First-principles data

Formula & Symmetry & Method & Result \\
\hline
Al4TeSeO2 & Fmm2 & DFT (PBEsol) & unit-cell volume 716.3 Å³; number of atoms in the cell 32; volume per atom 22.38 Å³ \\
Ca3Ni7B2 & P63/mmc & DFT (r2SCAN) & unit-cell volume (Z = 2) 316.8 Å³; volume per atom 13.20 Å³ \\
K4AgBiSe & Imma & r2SCAN+rVV10 & unit-cell volume 988.4 Å³; number of formula units Z 4 \\
Ba4Zn2PNAs2 & Pm & DFT (PBEsol) & unit-cell volume 277.8 Å³; number of formula units Z 1 \\
Th2FeOs3 & P63/mmc & DFT (r2SCAN) & unit-cell volume (Z = 2) 224.5 Å³ \\
Sr2CrO4 & P21/c & r2SCAN+U & unit-cell volume (Z = 4) 418.3 Å³; volume per atom 14.94 Å³ \\
NiCu2Sn & P-6m2 & PET-OMat-S (machine-learned potential) & unit-cell volume (Z = 1) 64.34 Å³ \\
CsBaIrH6 & F-43m & DFT (r2SCAN) & unit-cell volume 587.9 Å³; number of formula units Z 4 \\
Ga2S3 (gallium sesquisulfide) & P-3m1 & r2SCAN+rVV10 & unit-cell volume 95.70 Å³; number of formula units Z 1 \\
Cd3Sn3S2Se4 & P-3m1 & PET-OMat-S (machine-learned potential) & unit-cell volume (Z = 1) 296.1 Å³ \\
Ba & Fm-3m & MS2 & unit-cell volume (4 atoms) 261.7 Å³; volume per atom 65.42 Å³ \\
ordered CdS0.75Te0.25 & Cmmm & DFT (r2SCAN) & unit-cell volume (16 atoms) 356.8 Å³; volume per atom 22.30 Å³ \\